Simulation summary

Mg2Cu3Al in P63/mmc | r2SCAN meta-GGA | ΔE_hull 0.0 meV per atom | cohesive energy of the solid 3.35 eV/atom | density of states at the Fermi level 0.27 per eV per atom | unenhanced Sommerfeld coefficient γ 3.78 mJ/(mol K²) | mass density 5.05 g/cm³
Mg2GaAs in Cm | r2SCAN meta-GGA | ΔE_hull 89 meV per atom | cohesive energy of the solid 2.75 eV/atom | density of states at the Fermi level 0.10 per eV per atom | unenhanced Sommerfeld coefficient γ 0.92 mJ/(mol K²) | mass density 3.70 g/cm³
La4GeTe3 in Cmmm | r²SCAN+rVV10 | ΔE_hull 3 meV per atom | cohesive energy of the solid 5.27 eV/atom | density of states at the Fermi level 0.42 per eV per atom | unenhanced Sommerfeld coefficient γ 7.92 mJ/(mol K²) | mass density 6.33 g/cm³ | E_form (SOC) -1.704 eV/atom
Mo2Ga2C in P63/mmc | r2SCAN meta-GGA | ΔE_hull 22 meV per atom | cohesive energy of the solid 5.06 eV/atom | density of states at the Fermi level 0.35 per eV per atom | unenhanced Sommerfeld coefficient γ 4.15 mJ/(mol K²) | mass density 7.89 g/cm³
Pt5Si in C2/m | r2SCAN meta-GGA | ΔE_hull 123 meV per atom | cohesive energy of the solid 5.79 eV/atom | density of states at the Fermi level 0.68 per eV per atom | unenhanced Sommerfeld coefficient γ 9.66 mJ/(mol K²) | mass density 18.3 g/cm³ | E_form (SOC) -0.252 eV/atom
W2RuB2 in Pnnm | r2SCAN meta-GGA | ΔE_hull 0.0 meV per atom | cohesive energy of the solid 7.24 eV/atom | density of states at the Fermi level 0.58 per eV per atom | unenhanced Sommerfeld coefficient γ 6.85 mJ/(mol K²) | mass density 14.71 g/cm³ | E_form (SOC) -0.305 eV/atom
Pb4PuTe5 in I4/mmm | r²SCAN+rVV10 | ΔE_hull 41 meV per atom | cohesive energy of the solid 3.53 eV/atom | density of states at the Fermi level 0.25 per eV per atom | unenhanced Sommerfeld coefficient γ 5.9 mJ/(mol K²) | mass density 8.36 g/cm³ | E_form (SOC) -0.579 eV/atom
Zr7Pt3 in P63mc | r2SCAN meta-GGA | ΔE_hull 6 meV per atom | cohesive energy of the solid 6.43 eV/atom | density of states at the Fermi level 1.04 per eV per atom | unenhanced Sommerfeld coefficient γ 24.6 mJ/(mol K²) | mass density 9.39 g/cm³ | E_form (SOC) -0.749 eV/atom
LiPu3Br8 in R-3m | r²SCAN+rVV10 | ΔE_hull 36 meV per atom | cohesive energy of the solid 3.89 eV/atom | density of states at the Fermi level 0.47 per eV per atom | unenhanced Sommerfeld coefficient γ 13.3 mJ/(mol K²) | mass density 5.88 g/cm³ | E_form (SOC) -1.779 eV/atom
ScRh6Ir in P4/mmm | r2SCAN meta-GGA | ΔE_hull 86 meV per atom | cohesive energy of the solid 5.78 eV/atom | density of states at the Fermi level 0.99 per eV per atom | unenhanced Sommerfeld coefficient γ 18.72 mJ/(mol K²) | mass density 12.39 g/cm³ | E_form (SOC) -0.310 eV/atom
Hf2FeNiIr2Al2 in P-4m2 | r2SCAN meta-GGA | ΔE_hull 27 meV per atom | cohesive energy of the solid 6.22 eV/atom | density of states at the Fermi level 0.37 per eV per atom | unenhanced Sommerfeld coefficient γ 6.96 mJ/(mol K²) | mass density 12.77 g/cm³ | E_form (SOC) -0.787 eV/atom
La2CoPtN in P4/mmm | r2SCAN meta-GGA | ΔE_hull 135 meV per atom | cohesive energy of the solid 5.60 eV/atom | density of states at the Fermi level 0.33 per eV per atom | unenhanced Sommerfeld coefficient γ 3.90 mJ/(mol K²) | mass density 9.18 g/cm³ | E_form (SOC) -0.968 eV/atom
TaW5 in C2/m | r2SCAN meta-GGA | ΔE_hull 0.0 meV per atom | cohesive energy of the solid 8.04 eV/atom | density of states at the Fermi level 0.34 per eV per atom | unenhanced Sommerfeld coefficient γ 4.86 mJ/(mol K²) | mass density 18.8 g/cm³ | E_form (SOC) -0.075 eV/atom
Pb4AsPCl2 in P2/m | r²SCAN+rVV10 | ΔE_hull 1 meV per atom | cohesive energy of the solid 3.30 eV/atom | density of states at the Fermi level 0.013 per eV per atom | unenhanced Sommerfeld coefficient γ 0.24 mJ/(mol K²) | mass density 7.40 g/cm³ | E_form (SOC) -0.510 eV/atom
Zr4CoAl in I422 | r2SCAN meta-GGA | ΔE_hull 118 meV per atom | cohesive energy of the solid 5.37 eV/atom | density of states at the Fermi level 0.94 per eV per atom | unenhanced Sommerfeld coefficient γ 13.26 mJ/(mol K²) | mass density 6.32 g/cm³
W5Mo in C2/m | r2SCAN meta-GGA | ΔE_hull 8 meV per atom | cohesive energy of the solid 7.57 eV/atom | density of states at the Fermi level 0.39 per eV per atom | unenhanced Sommerfeld coefficient γ 5.46 mJ/(mol K²) | mass density 17.71 g/cm³ | E_form (SOC) 0.010 eV/atom
NbCrGe in Pnma | r2SCAN meta-GGA | ΔE_hull 0.0 meV per atom | cohesive energy of the solid 4.93 eV/atom | density of states at the Fermi level 0.24 per eV per atom | unenhanced Sommerfeld coefficient γ 1.71 mJ/(mol K²) | mass density 7.77 g/cm³
Ca2Pd3Si5 in Ibam | r2SCAN meta-GGA | ΔE_hull 9 meV per atom | cohesive energy of the solid 4.66 eV/atom | density of states at the Fermi level 0.30 per eV per atom | unenhanced Sommerfeld coefficient γ 7.1 mJ/(mol K²) | mass density 5.20 g/cm³
PrZn2 in Imma | r2SCAN meta-GGA | ΔE_hull 0.0 meV per atom | density of states at the Fermi level 0.82 per eV per atom | unenhanced Sommerfeld coefficient γ 5.79 mJ/(mol K²) | mass density 6.99 g/cm³
ZrCuIn in Cmcm | r2SCAN meta-GGA | ΔE_hull 29 meV per atom | cohesive energy of the solid 4.30 eV/atom | density of states at the Fermi level 0.46 per eV per atom | unenhanced Sommerfeld coefficient γ 3.24 mJ/(mol K²) | mass density 8.18 g/cm³
CaAuZn2 in Cmcm | r2SCAN meta-GGA | ΔE_hull 36 meV per atom | cohesive energy of the solid 2.60 eV/atom | density of states at the Fermi level 0.48 per eV per atom | unenhanced Sommerfeld coefficient γ 4.56 mJ/(mol K²) | mass density 7.87 g/cm³ | E_form (SOC) -0.504 eV/atom
La2Pt4CuAl3 in P-4m2 | r2SCAN meta-GGA | ΔE_hull 33 meV per atom | cohesive energy of the solid 5.59 eV/atom | density of states at the Fermi level 0.61 per eV per atom | unenhanced Sommerfeld coefficient γ 14.4 mJ/(mol K²) | mass density 10.41 g/cm³ | E_form (SOC) -1.046 eV/atom
Zr4SbN2S in P-6m2 | r2SCAN meta-GGA | ΔE_hull 110 meV per atom | cohesive energy of the solid 6.26 eV/atom | density of states at the Fermi level 0.31 per eV per atom | unenhanced Sommerfeld coefficient γ 5.92 mJ/(mol K²) | mass density 7.00 g/cm³ | E_form (SOC) -1.535 eV/atom
Ni3CuGe in Cmcm | r2SCAN meta-GGA | ΔE_hull 73 meV per atom | cohesive energy of the solid 4.47 eV/atom | density of states at the Fermi level 0.50 per eV per atom | unenhanced Sommerfeld coefficient γ 5.90 mJ/(mol K²) | mass density 9.30 g/cm³
Sc3Ni in Pnma | r2SCAN meta-GGA | ΔE_hull 0.0 meV per atom | cohesive energy of the solid 4.44 eV/atom | density of states at the Fermi level 1.08 per eV per atom | unenhanced Sommerfeld coefficient γ 10.24 mJ/(mol K²) | mass density 3.92 g/cm³
Sc2H4S in R-3m | r2SCAN meta-GGA | ΔE_hull 8 meV per atom | cohesive energy of the solid 3.91 eV/atom | density of states at the Fermi level 0.007 per eV per atom | unenhanced Sommerfeld coefficient γ 0.112 mJ/(mol K²) | mass density 3.12 g/cm³
HfCrGe in Pnma | r2SCAN meta-GGA | ΔE_hull 12 meV per atom | cohesive energy of the solid 5.09 eV/atom | density of states at the Fermi level 0.55 per eV per atom | unenhanced Sommerfeld coefficient γ 3.90 mJ/(mol K²) | mass density 10.07 g/cm³ | E_form (SOC) -0.509 eV/atom
CaLaPt2Zn2 in P-3m1 | r2SCAN meta-GGA | ΔE_hull 34 meV per atom | cohesive energy of the solid 4.27 eV/atom | density of states at the Fermi level 0.62 per eV per atom | unenhanced Sommerfeld coefficient γ 8.70 mJ/(mol K²) | mass density 9.02 g/cm³ | E_form (SOC) -0.862 eV/atom
Ca3La2Rh2 in C2/m | r2SCAN meta-GGA | ΔE_hull 7 meV per atom | cohesive energy of the solid 4.03 eV/atom | density of states at the Fermi level 0.46 per eV per atom | unenhanced Sommerfeld coefficient γ 7.63 mJ/(mol K²) | mass density 4.71 g/cm³
La2YSb3 in Immm | r²SCAN+rVV10 | ΔE_hull 16 meV per atom | cohesive energy of the solid 5.00 eV/atom | density of states at the Fermi level 0.09 per eV per atom | unenhanced Sommerfeld coefficient γ 1.32 mJ/(mol K²) | mass density 6.13 g/cm³ | E_form (SOC) -1.471 eV/atom
LaFeCoSi2 in I-4m2 | r2SCAN meta-GGA | ΔE_hull 34 meV per atom | cohesive energy of the solid 5.09 eV/atom | density of states at the Fermi level 0.65 per eV per atom | unenhanced Sommerfeld coefficient γ 7.65 mJ/(mol K²) | mass density 6.28 g/cm³
U2AsN2 in P-3m1 | r2SCAN meta-GGA | ΔE_hull 0.0 meV per atom | cohesive energy of the solid 6.25 eV/atom | density of states at the Fermi level 0.42 per eV per atom | unenhanced Sommerfeld coefficient γ 4.90 mJ/(mol K²) | mass density 11.07 g/cm³ | E_form (SOC) -1.624 eV/atom